Simulation summary

| Crystal | Symmetry | Case | Theory | Result |
|---|---|---|---|---|
| germylpotassium | Pm | Sb_Ge, 1 in 6 | GGA-PBEsol | ΔE_sub 1.83 eV |
| ordered BaTe0.5Se0.5 | P4/mmm | - | r²SCAN+rVV10 | cell volume per atom 39.8 Å3/atom |
| NiCr2S4 | C2/m | - | r²SCAN and PBEsol+U | static relative permittivity 19.5 |
| CuCoLa2 | P4/mmm | - | r²SCAN | largest spin magnetic moment in an atom-centered sphere 1.53 μ_B |